Computed values

Mn2TiO6 (Cm) by r²SCAN+U -> unit cell volume 550.3 Å³, number of formula units Z 6, volume per atom 10.19 Å³
rocksalt strontium telluride by PBE0 -> volume of the unit cell 300.4 Å³, number of atoms in the cell 8, volume per atom 37.55 Å³
Ta4SiC2As (P-6m2) by HISS+SOC -> unit-cell volume (8 atoms) 109.7 Å³
AsCl2Br (P1) by LDA -> cell volume 108.0 Å³, number of atoms in the cell 4
Al2NAs (P3m1) by PBE+D3(BJ) -> cell volume V 112.0 Å³, number of atoms in the cell 8
MoIr5Al4 (P4/mmm) by PET-MAD-S 1.6 (machine-learned potential) -> cell volume V (Z = 1) 137.7 Å³
Pb2SnCl6 (Pnma) by r²SCAN+rVV10 -> cell volume 929.5 Å³, number of formula units Z 4
Fe2Pd9Bi (P4/mmm) by SevenNet-l3i5 (machine-learned potential) -> cell volume 189.0 Å³, number of atoms in the cell 12
HgZn4Te5 (R3m) by r²SCAN -> cell volume (hexagonal axes) 896.2 Å³, number of formula units Z 3
SnPt2S6 (P-3m1) by PBE+D3(BJ) -> conventional cell volume 172.3 Å³, number of formula units Z 1, volume per atom 19.15 Å³
silver chromium disulfide (R3m) by PBE -> unit cell volume (hexagonal axes, Z = 3) 221.4 Å³, volume per atom 18.45 Å³
La2Al2Ge (Cmcm) by PET-OMat-S (machine-learned potential) -> conventional cell volume (Z = 4) 516.8 Å³